Calculated properties

Formula & Space group & System & Functional & Remark & Result \\
\hline
Zr6CN & P-31c, #163 & - & r2SCAN & - & imaginary part of the interband dielectric function at 0.5 eV 59; imaginary part of the interband dielectric function at 0.75 eV 45; imaginary part of the interband dielectric function at 1 eV 30; imaginary part of the interband dielectric function at 1.25 eV 25; imaginary part of the interband dielectric function at 1.5 eV 21; imaginary part of the interband dielectric function at 2 eV 21 \\
Li2B2Se5 & C2/c, #15 & - & r2SCAN & - & Froehlich coupling parameter of the electron polaron 0.841; stabilisation energy of the electron polaron 34 meV; electron effective mass including polaronic renormalisation 0.93 m_e; αh 0.870; hole polaron binding energy 36 meV; hole polaron effective mass 1.1 m_e \\
TiCuB & Cmcm, #63 & - & r2SCAN & - & shear modulus G 139 GPa; Young's modulus of elasticity 337 GPa; Poisson ratio (ν) 0.21; crystal density 6.27 g cm⁻³; bulk modulus of elasticity 193 GPa; universal anisotropy index A^U 0.38 \\
a-In–Ga–Zn–O (14.3 at.% In, 14.3 at.% Ga, 14.3 at.% Zn and 57.1 at.% O) & - & Pd dopant on an In site, site-averaged & HSE06 & this method missed its lab check; a learned potential made the glass & vertical trap level above the valence band edge for q = -3 → -2 2.55 eV; vertical transition level (-3 → -2), depth below the conduction band minimum 0.09 eV \\
SrHI3O9 & P21/c, #14 & - & PBE+D3 & - & formation energy from the elements -0.92 eV/atom \\
SrAg2 & P6/mmm & - & r2SCAN & - & shear modulus G 17.0 GPa; Young's modulus of elasticity 44.8 GPa; Poisson ratio (ν) 0.32; crystal density 6.30 g cm⁻³; bulk modulus of elasticity 38.1 GPa; universal anisotropy index A^U 0.49 \\
La3TaO7 & P-1, #2 & - & r2SCAN & - & bulk modulus of elasticity 146 GPa \\
RbHg2ScF8 & P-1 & - & HSE06 & - & calculated band gap 4.39 eV \\
Nb2Pd & Fmmm, #69 & (100)-plane biaxial strain: -1% & r2SCAN+rVV10 & - & cell volume per atom 16.5 Å³/atom \\
Rh6Sn5B2 & P-62m, #189 & - & r2SCAN & - & number of electrons in occupied 2p states per B atom 2.4; DOS-weighted average of E − EF over occupied B 2p states -4.84 eV \\
Ra2CdB6O12 & R-3, #148 & - & r2SCAN & - & electron effective mass m* 0.50 m_e \\
amorphous Si78Al22 oxynitride with 68% N & - & - & r2SCAN+rVV10 & a learned potential made the glass; this method failed its lab check; its conductivities tend to be low & κAF(300 K) 1.29 W/m-K; thermal diffusivity a (T = 300 K) 0.617 mm²/s \\